NaSn2As2 (R-3m) (+1.5% isotropic strain within the (0001) plane) was studied in r²SCAN, where its average DOS within approximately ±0.2 eV of the Fermi level equals 0.323 states/eV per atom, its energy relative to the unstrained structure equals 4.118 meV atom⁻¹ and its average in-plane normal stress (+ tensile, − compressive) equals 1.628 GPa.
GdNiAs (P-6m2) was studied in r²SCAN, where its crystal elongation from the Wulff construction equals 1, its particle flatness (Wulff model) equals 1.11, its average surface energy of the equilibrium crystal shape equals 1.29 J m-2, its ΔEf (5 nm particle) equals -0.938 eV atom⁻¹, its sphericity of the equilibrium crystal shape equals 0.92 and its {0001} Wulff area fraction equals 0.0 %.
Within a symmetry test for piezoelectricity, NaBaH3 (R-3c) is found to have a magnitude of the longitudinal piezoelectric coefficient d33 along c of 0.0 pC/N, a maximum electromechanical coupling coefficient k_t² of 0.0 %, a largest d33 over all crystal orientations of 0.0 pC/N, a maximum longitudinal piezoelectric stress coefficient of 0.00 C m⁻², a max. clamped-film piezoelectric constant e31,f of 0.00 C m⁻² and a maximum longitudinal piezoelectric voltage coefficient of 0 mV m/N.
Mg2Pt2BiSb (P21/m) was studied in r²SCAN, where its crystallographic density Dx equals 10.06 g/cm^3, its energy relative to the most stable decomposition products equals 210 meV atom⁻¹, its cohesive energy equals 3.76 eV atom⁻¹ and its electronic DOS g(EF) equals 0.34 per eV per atom.
Within HSE, Cs2PdI4Cl2 (I4/mmm) is found to have a theoretical minimum direct energy gap of 0.80 eV.
a gate stack of 6 nm HfO2 on 1.25 nm SiO2 with isolated Zr dopants in the HfO2 was studied in VASP (PBEsol, Makov-Payne), where its binding energy equals 0.000 eV, its log10 of the threshold voltage shift in mV equals 0.724, its decimal logarithm of the gate current per unit area in amperes per square centimetre equals -5.99 and its log10 of the random telegraph noise in µV equals 2.60.
Within r2SCAN+rVV10, a freestanding sheet of PdTa2S2Se4 (Cm) (1 layer thick) (remark: doubtful) is found to have a work function φ of 5.42 eV.
Within PBE+D3(BJ), a sheet of YMoSe3 (P3m1) (1 layer) is found to have a cleaving energy of 0.52 J m-2.
AlInP2/GaInAs2 (cation first, ε = +0% in GaInAs2) was studied in VASP (PBE) (remark: positive if it keeps its carrier in the second material), where its ΔEv equals 0.416 eV and its conduction band offset (CBO) equals 1.05 eV.
Within r2SCAN+rVV10, RbPbCl3 (Pnma) is found to have a crystallographic density Dx of 4.09 g/cm^3, an energy relative to the most stable decomposition products of 23 meV atom⁻¹ and a cohesive energy of 3.37 eV atom⁻¹.
InSn (P4/mmm) was studied in GGA-PBEsol, where its average DOS within approximately ±0.4 eV of the Fermi level equals 0.519 states/eV per atom and its highest Γ-point phonon frequency of the simulation cell equals 104.4 1/cm.
Within r2SCAN+rVV10, Hf2BrCl5 (Amm2) (spin-unpolarized) is found to have a crystallographic density Dx of 4.79 g/cm^3 and a cohesive energy of 4.61 eV atom⁻¹.